First-principles data

DFT (PBEsol) gives Nb3AlC (Pm-3m) a formation energy of -0.2 eV atom⁻¹.
r²SCAN+rVV10 predicts that Pd(110) [Fm-3m] deposited on ThOS(001) [P4/nmm], coincidence cell 2 (remark: this method failed a lab check: work of separation) has an ideal work of separation (W_sep) of 1.88 J/m2.
r²SCAN+rVV10 gives YSc2In3Te6 (C2/m) a density of states at the Fermi energy including spin-orbit interaction of 0.10 per eV per atom.
DFT (r2SCAN) predicts that Y3Cu4Sn2Si2 (Immm) has a V_zz(Si) of 1.80 ×10²¹ V/m² and a Si quadrupolar asymmetry parameter η_Q of 0.11.
r²SCAN and r²SCAN+rVV10 gives L-SbOF (Pnma) a static dielectric constant of 19.
r²SCAN+rVV10 gives ordered Ba2AsI0.5Cl0.5 (P2/m) a V_zz(I) of -4.25 ×10²¹ V/m², an I quadrupolar asymmetry parameter η_Q of 0.32, a magnitude of the I quadrupole coupling constant of 70.8 MHz, a highest nuclear quadrupole resonance frequency of iodine of 20.8 MHz, a V_zz(Cl) of -0.57 ×10²¹ V/m² and a Cl quadrupolar asymmetry parameter η_Q of 0.61.
DFT (PBEsol) predicts that CdLaSn (P6_3/mmc) has a D(E) averaged from about 0.2 eV below to about 0.2 eV above E_F of 0.645 states/eV per atom, a G_H of 36.25 GPa, a modulus of elasticity (Hill average) of 90.84 GPa, a stiffness matrix element C11 of 123.5 GPa, a stiffness matrix element C12 of 40.22 GPa and a stiffness matrix element C13 of 46.43 GPa.
r²SCAN + SOC gives HgSnSe (P3m1) (remark: The undoped crystal's own electrons and holes change the coefficient by 10 μV/K or more up to 10²⁰ per cm³ at 300 K, up to 10²¹ at 600 K and up to 10²¹ at 900 K, and the second set's often at heavier doping and lower temperature too. Those values, of which some even have their sign reversed, hang on the overlap, and on giving electrons and holes the same relaxation time. r2SCAN can close a real gap. HSE06 gives these bands no gap) an intrinsic σ/τ at 300 K of 55 ×10¹⁸ per Ω m s, an intrinsic σ/τ at 600 K of 63 ×10¹⁸ per Ω m s and an intrinsic σ/τ at 900 K of 74 ×10¹⁸ per Ω m s.
DFT (PBEsol) gives Y3As2Bi (P-3m1) (P3m1 order with 33% unlike pairs) a formation energy of -1.4 eV atom⁻¹.
DFT (r2SCAN) gives CaNiPdAl5 (Imm2) a Ni 3d electron count per atom (filled states) of 9.0, a DOS-weighted average of E − E_F over occupied Ni 3d states of -2.24 eV, a Pd 4d electron count per atom (filled states) of 9.4, a DOS-weighted average of E − E_F over occupied Pd 4d states of -4.31 eV, an Al 3p electron count per atom (filled states) of 2.3 and a DOS-weighted average of E − E_F over occupied Al 3p states of -3.35 eV.
DFT (PBEsol) gives Mo4N3 (Cmmm) a lowest optical-branch frequency at the BZ center (negative for an imaginary mode) of 161.0 cm^-1.
Eliashberg theory (on r²SCAN's linear response, with PBEsol's spin-orbit correction) predicts that Ta2Se (P4/nmm) has a r2SCAN superconducting coherence length in the clean limit, including any spin-orbit correction of 22 nm, a λ⟨ω²⟩ (r2SCAN, with any SOC correction) of 192 meV² and a logarithmic moment ω_log of the Eliashberg spectral function at the r2SCAN level, after any spin-orbit correction of 12.0 meV.